Simulation summary

Within PET-OMat-S (machine-learned potential), BGa6Si2 (P-62m, No. 189) is found to have a volume of the unit cell of 148.6 Å³ and a number of atoms in the cell of 9.

Within SevenNet-l3i5 (machine-learned potential), HfPtSr (P4/nmm, No. 129) is found to have a volume of the unit cell (Z = 2) of 161.1 Å³.

CdIn4O8Zn (F-43m, No. 216) was studied in DFT (PBE), where its volume of the unit cell (56 atoms) equals 771.8 Å³.

Within HSEsol, TlCu2Br3 (Cmcm) is found to have a volume of the unit cell of 634.6 Å³ and a number of atoms in the cell of 24.

Hg3Se4Zn (Amm2, No. 38) was studied in DFT (PBEsol), where its volume of the unit cell equals 436.2 Å³ and its number of formula units Z equals 2.

AlNi (P63/mmc, No. 194) was studied in BEEF-vdW, where its volume of the unit cell equals 57.35 Å³ and its number of atoms in the cell equals 4.

Within optB88-vdW, AuIr2 (I4/mmm, No. 139) is found to have a volume of the unit cell (Z = 2) of 95.52 Å³ and a volume per atom of 15.92 Å³.

Within r2SCAN meta-GGA, B4C32Rb3 (P2/m, No. 10) is found to have a volume of the unit cell (Z = 1) of 571.0 Å³.

HfO4Ti (I41/a, No. 88) was studied in DFT (PBEsol), where its volume of the unit cell equals 250.3 Å³ and its number of atoms in the cell equals 24.

Within r2SCAN meta-GGA, C9Sn2Ti10 (R-3m, No. 166) is found to have a volume of the unit cell (hexagonal axes) of 739.0 Å³ and a number of atoms in the cell of 63.

Within DFT-LDA, Mg3Nb2O8 (C2/m) is found to have a volume of the unit cell (26 atoms) of 298.2 Å³.

Within r2SCAN meta-GGA, O12Pu3Rb2Ru (P2, No. 3) is found to have a volume of the unit cell (36 atoms) of 631.1 Å³.

thortveitite-type O7V2Zn2 was studied in HSE06 hybrid DFT, where its volume of the unit cell equals 277.1 Å³ and its number of atoms in the cell equals 22.

CoMn6Ru (Cmmm, No. 65) was studied in r2SCAN meta-GGA, where its volume of the unit cell (Z = 2) equals 215.4 Å³.

Within DFT (PBEsol), Ba4In2Se5Te3 (P1, No. 1) is found to have a volume of the unit cell of 462.1 Å³ and a number of atoms in the cell of 14.

NiPd (P-6m2) was studied in DFT (PBEsol), where its volume of the unit cell (Z = 1) equals 25.50 Å³ and its volume per atom equals 12.75 Å³.

LiScTe2 (P-3m1, No. 164) was studied in r2SCAN+rVV10, where its volume of the unit cell (4 atoms) equals 102.1 Å³ and its volume per atom equals 25.53 Å³.

Within r2SCAN meta-GGA, GaO4P (Cmcm, No. 63) is found to have a volume of the unit cell of 264.2 Å³ and a number of atoms in the cell of 24.

CdSSeZn (P3m1, No. 156) was studied in MACE-MPA-0 (machine-learned potential), where its volume of the unit cell equals 99.48 Å³ and its number of formula units Z equals 1.

Within SevenNet-l3i5 (machine-learned potential), FePt2Rh (I-4m2, No. 119) is found to have a volume of the unit cell (8 atoms) of 115.7 Å³.

Ta2Ni3Pt2 (C2/m) was studied in r2SCAN meta-GGA, where its volume of the unit cell equals 193.3 Å³ and its number of atoms in the cell equals 14.

Within r2SCAN meta-GGA, InPRh2 (Pmmn, No. 59) is found to have a volume of the unit cell (8 atoms) of 130.7 Å³.

Within r2SCAN meta-GGA, Br2Yb (Pbcn, No. 60) is found to have a volume of the unit cell of 391.8 Å³, a number of atoms in the cell of 12 and a volume per atom of 32.65 Å³.

CrSSe (P3m1) was studied in rev-vdW-DF2, where its volume of the unit cell (12 atoms) equals 219.1 Å³.

Within r2SCAN meta-GGA, FeMg2Sb2 (I-42d, No. 122) is found to have a volume of the unit cell (20 atoms) of 549.0 Å³.

Within SevenNet-l3i5 (machine-learned potential), anti-CdCl2-type Cs2O (R-3m) is found to have a volume of the unit cell (hexagonal axes) of 325.9 Å³ and a number of atoms in the cell of 9.

Ba3Ca2Mg7 (R-3m) was studied in r2SCAN meta-GGA, where its volume of the unit cell (hexagonal axes, 36 atoms) equals 1271 Å³.

O4SiTi (Pnc2, No. 30) was studied in optB86b-vdW, where its volume of the unit cell equals 108.0 Å³ and its number of formula units Z equals 2.

Sb2Ta (C2/m, No. 12) was studied in r2SCAN meta-GGA, where its volume of the unit cell equals 273.1 Å³ and its number of atoms in the cell equals 12.

CaMo2O4 (I-4m2, No. 119) was studied in HSE06 hybrid DFT, where its volume of the unit cell (28 atoms) equals 337.1 Å³.

Cs2LiGaHF5 (Cm) was studied in DFT-LDA, where its volume of the unit cell (20 atoms) equals 309.5 Å³ and its volume per atom equals 15.47 Å³.

C18H16N4O2S (P1) was studied in r2SCAN+rVV10, where its volume of the unit cell (41 atoms) equals 381.3 Å³.